First-principles data

With self-consistent phonons (a learned potential corrected by r2SCAN+rVV10, on DFT's structure as the potential relaxed it when warm), we obtain for CsRbI2 (R-3m) (temperature: 300) a lowest static mode wavenumber in the superlattice at room temperature from SCPH using an r2SCAN-corrected machine-learned force field of 14 1/cm, a static frequency of the softest cell-doubling mode at room temperature (SCPH, r2SCAN-corrected potential) of 19 1/cm, a static ω(Γ) of the lowest optical branch at room temperature (SCPH, ML potential corrected to r2SCAN) of 48 1/cm, a lattice anharmonicity σ from SCPH at room temperature, structure optimised using a machine-learned force field corrected to r²SCAN with rVV10 dispersion of 0.38, a vibrational contribution to the free energy at room temperature by SCPH with an interatomic potential corrected to the r2SCAN level of -106.6 meV per atom and a lattice vibrational entropy at room temperature (SCPH, ML force field corrected to r2SCAN) of 237.6 J/(mol K).